Computed values

[HSE06] K2ZrTaC6 in Fm-3m, on the lattice of K2ZrTaO6: theoretical band gap = 0.0 eV
[r²SCAN] Hf3Ru4Al in R-3m: bulk modulus = 213 GPa